r2SCAN+rVV10 predicts that K4La3YS8 [R-3m] has a volume of 27.9 Å³/atom.